DFT results

Zr2In9 (P-3m1); r2SCAN meta-GGA; computed Eg: 0.00 eV
KLa2Ga3Ge5As4O2 (P21/m); HSE06 hybrid DFT; magnetic moment per atom: 0.00 Bohr magnetons per atom
CMo2 (P-3m1), +1.5% (10-10) biaxial strain, out-of-plane dimension fixed; r2SCAN meta-GGA; lowest Γ-point phonon frequency excluding acoustic modes (imaginary reported as negative): 180.9 cm⁻¹
SrNb2Se6 (C2/m); SevenNet-0 (machine-learned potential); Hill-averaged shear modulus GH: 11.06 GPa; E_VRH: 30.23 GPa; ν (Hill average): 0.367; longitudinal wave velocity of the polycrystalline aggregate: 3.391 km/s; polycrystalline shear wave velocity: 1.554 km/s; elastic-constant Debye temperature TD: 167.6 K